Calculated properties

Cu3 K7 O8 (space group P-1); r²SCAN shifted to the HSE06 gap; principal refractive index at 589 nm (44° from a): 1.66; refractive index at 589 nm for light polarized at 28° to b: 2.02; principal refractive index at 589 nm (46° from a): 2.42
Ce3Au6Sn5 (space group Pmmn); r2SCAN; magnitude of m_s(Ce) with SOC: 1.01 μ_B; total m_s (with SOC): 1.14 μB per formula unit
Co1 Ru7 (0001) (space group P-6m2); r2SCAN; surface energy γ: 2.69 J/m2
Cu2 Hf1 Ru1 S5 (space group P1), non-spin-polarized; r²SCAN+rVV10; density ρ: 5.94 g/cm³; cohesive energy E_c: 4.95 eV/atom; N(E_F): 0.55 per eV per atom
Ru2Ge3 (space group Pbcn), electrons; r²SCAN+SOC (remark: The undoped crystal's own electrons and holes change the coefficient by 10 μV/K or more up to 10¹⁹ per cm³ at 600 K and up to 10²⁰ at 900 K, and the second set's often at heavier doping and lower temperature too. Those values, of which some even have their sign reversed, hang on the gap, and on giving electrons and holes the same relaxation time. In the DFT code and without spin-orbit coupling, HSE06 gives these bands a gap of 0.87 eV); absolute Seebeck coefficient S(T = 900 K) at doping level N = 1e+18 cm⁻³: 210 μV K⁻¹; absolute Seebeck coefficient S(T = 900 K) at doping level N = 1e+19 cm⁻³: -45 μV K⁻¹; absolute Seebeck coefficient S(T = 900 K) at doping level N = 1e+20 cm⁻³: -348 μV K⁻¹; absolute Seebeck coefficient S(T = 900 K) at doping level N = 1e+21 cm⁻³: -174 μV K⁻¹
Ag3 Sb1 Te4 (space group Pmn21); r²SCAN+rVV10; stiffness coefficient c11: 57.8 GPa; stiffness coefficient c12: 35.5 GPa; stiffness coefficient c13: 29.6 GPa; stiffness coefficient c22: 55.5 GPa; stiffness coefficient c23: 31.3 GPa; stiffness coefficient c33: 72.6 GPa
ordered NbS1.25Se0.75 (space group Cm), at the lattice parameters of Mo4S5Se3; r²SCAN+D3(BJ); calculated E_gap: 0.00 eV
TiVCAs (space group P-3m1); r2SCAN; ⟨ε_2^inter⟩ (800–2500 nm): 46
Se1 Si1 (space group P21/c), wavelength: 800, thickness: 600, diameter: 5, bias: 1.2, gap: HSE06, bands: hse06; AMSET (on HSE06's bands); electron mobility in the photodiode: 57.0 cm² V⁻¹ s⁻¹; mobility μ_p of holes in the photodiode material: 30.1 cm² V⁻¹ s⁻¹
Ag1 O6 Sb1 Sr3 (space group R-3c), T/K = 600; r2SCAN; upper cut-off frequency enclosing 50% of the integrated spectral thermal conductivity κ(ω) for 100 nm grains: 74 1/cm; upper cut-off frequency enclosing 90% of the integrated spectral thermal conductivity κ(ω) for 100 nm grains: 292 1/cm
Pd2 Pt1 Se3 Te3 (space group P3m1); MACE-MPA-0 (machine-learned potential); polycrystalline shear modulus in the Voigt-Reuss-Hill approximation: 19.45 GPa; modulus of elasticity (Hill average): 51.78 GPa; single-crystal elastic constant C11: 111.0 GPa; single-crystal elastic constant C12: 48.61 GPa; single-crystal elastic constant C13: 33.69 GPa; single-crystal elastic constant C33: 50.82 GPa
K2InVF6 (space group P-1); r²SCAN+U; V–F nearest-neighbor distance: 1.93 Å; In–F nearest-neighbor distance: 2.55 Å; K–F nearest-neighbor distance: 2.67 Å
Hf1 Ni1 P1 (space group Pnma); r2SCAN; enthalpy of formation: -1.11 eV/atom
Ba2 Gd1 O6 Ta1 (space group C2/m); r2SCAN; per-atom electron population of the occupied Ba(5p) states: 5.9; band center ε_5p − E_VBM of occupied Ba states: -10.78 eV; per-atom electron population of the occupied Gd(5d) states: 1.3; band center ε_5d − E_VBM of occupied Gd states: -2.44 eV; per-atom electron population of the occupied Gd(4f) states: 7.1; band center ε_4f − E_VBM of occupied Gd states: -1.81 eV
La1 Mn4 Si4 Y1 (space group P4/mmm); r2SCAN; maximum spin moment within an atomic sphere: 3.39 μ_B; energy difference E_non-AM − E_AM between the most stable non-altermagnetic and altermagnetic orders: -52 meV per magnetic atom
Ba1 Lu1 O8 P2 (space group P-3m1), at p = 4 GPa; r2SCAN; mean atomic volume: 14.9 Å³/atom
Rh2 V1 (space group Pnma); r2SCAN; mean atomic volume: 13.6 Å³/atom
chalcopyrite LiAlTe2; r²SCAN+rVV10; ΔE_hull: 0.0 meV atom⁻¹; cohesive energy E_c: 3.42 eV/atom; density ρ: 4.05 g/cm³; formation energy per atom including spin-orbit coupling: -0.818 eV/atom
ordered In0.5Al0.5P0.25As0.75 (space group R3m), shear strain of +3.38% between the [1-100] and [11-20] directions; HSE06; ⟨d_NN⟩: 2.490 Å; shortest As–neighbor distance in the first coordination shell: 2.447 Å; distance from As to its farthest first-shell neighbor: 2.647 Å
S1 Si1 (space group Pnma); optB86b-vdW; energy relative to competing phases: 205 meV atom⁻¹; N(E_F): 0.03 per eV per atom
Ga4 Mg5 Pd1 (space group P4/mmm); r2SCAN; lightness in the CIE L*a*b* color space: 93; CIELAB a*: 0.00; CIELAB yellow-blue coordinate b*: 16; C* (CIELAB color): 16
Rb2ScV3F12 (space group R-3m); r²SCAN+U; enthalpy of formation: -3.38 eV/atom
Au1 Fe1 Y2 (space group P4/mmm); PBEsol; enthalpy of formation: -0.35 eV/atom
CuAu3F9 (space group C2221); HSE06; calculated smallest direct gap: 1.95 eV; calculated E_g (with SOC): 1.94 eV